Simulation summary

cubic Y4PtGa12 (Im-3m)
functional: DFT (r2SCAN)
density of states at the Fermi level with spin-orbit coupling: 0.19 per eV per atom